DFT results

DFT-r2SCAN gives LaIrAs2 (No. 62) a magnetic moment per formula unit of 0.00 μB.
DFT-PBEsol gives rock-salt holmium(III) nitride (remark: other calculations of this phase find no net moment) a total magnetic moment per formula unit of 4.00 μB.
optPBE-vdW predicts that Heusler MnRh2Sn (remark: other calculations of this phase find no net moment) has a magnetic moment per formula unit of 4.71 μB.
DFT-r2SCAN predicts that EuMgF4 (Cmcm) has a magnetic moment per formula unit of 7.00 μB.
DFT-r2SCAN predicts that CoFe3PdNi3 (No. 44) (remark: another spin order may be lower) has a magnetic moment of 12.94 μB per formula unit.
DFT-r2SCAN predicts that La2Pb5Sn3 (No. 65) has a magnetic moment per formula unit of 0.00 μB.
r²SCAN+rVV10 predicts that LiVSi2N4 (No. 194) has a magnetic moment of 0.00 μB per formula unit.
DFT-r2SCAN predicts that Pt4Ag4Hg (No. 139) has a magnetic moment of 0.00 μB per formula unit.
DFT-r2SCAN predicts that KCuHfTeSe2 (No. 12) has a magnetic moment of 0.00 μB per formula unit.
LDA (VWN)+U predicts that RbNiCl3 (P63/mmc) (remark: not the ground state) has a magnetic moment of 2.0 μB/formula unit.
DFT-r2SCAN gives HgB2Se4 (No. 82) a total magnetic moment of 0.00 μB/formula unit.
DFT-r2SCAN predicts that Sr2Pb2GdCu3O8 (No. 123) has a total spin moment per formula unit of 0.00 μB.
DFT-HSE06 gives MgSnSb2 (No. 122) a net moment of 0.00 μB per formula unit.
DFT-HSE06 gives InSnBr3 (No. 161) a total spin moment of 0.00 μB/formula unit.
r²SCAN+rVV10 gives Pb27Sn8ReTe36 (No. 38) (remark: the magnetic order is undecided) a total spin moment of 4.89 μB per formula unit.
PBEsol+SOC predicts that MgMnSe2 (No. 115) (remark: other calculations of this phase find no net moment) has a net magnetic moment per formula unit of 5.00 μB.
r²SCAN+rVV10 predicts that Y5CoSb2 (No. 62) has a total magnetic moment of 0.00 μB per formula unit.
r²SCAN+rVV10 gives CaMg5As4 (No. 164) a magnetic moment of 0.00 μB/formula unit.
PBE+U predicts that K3CoNi2F9 (No. 12) (remark: another spin order may be lower) has a net magnetic moment of 1.01 μB per formula unit.
DFT-r2SCAN predicts that Hf15MoC16 (No. 166) has a total spin moment per formula unit of 0.00 μB.
DFT-r2SCAN predicts that CsLiMgH4 (No. 4) has a total spin moment of 0.00 μB per formula unit.
DFT-PBEsol gives Ca2MoInN (P4/mmm) (remark: another spin order may be lower) a magnetic moment per formula unit of 1.09 μB.
WC predicts that YCo2SiAs (No. 42) (remark: another spin order may be lower) has a magnetic moment per formula unit of 1.14 μB.
r²SCAN+rVV10 gives K2TcI2Br4 (No. 12) a total spin moment of 0.00 μB per formula unit.
HSEsol predicts that Ga18O19(AsO4)5(NO3) (No. 1) has a net moment per formula unit of 0.00 μB.
DFT-r2SCAN predicts that Hf3Os4Ga2 (No. 139) has a net magnetic moment of 0.00 μB per formula unit.
vdW-DF-C09 gives Ni4N (Pm-3m) a total spin moment of 1.30 μB per formula unit.
r²SCAN+U gives Fe9O10 (No. 2) a magnetic moment per formula unit of 6.00 μB.
DFT-r2SCAN gives TiRuBeSn (No. 216) a magnetic moment of 0.00 μB/formula unit.
r²SCAN+U+rVV10 predicts that RbVMoCl6 (No. 1) has a net moment of 0.00 μB per formula unit.
HSE06+D3 predicts that PbBi2S4 (No. 166) has a net magnetic moment of 0.00 μB/formula unit.
DFT-r2SCAN gives Co8Ni3 (No. 12) a net moment of 16.70 μB per formula unit.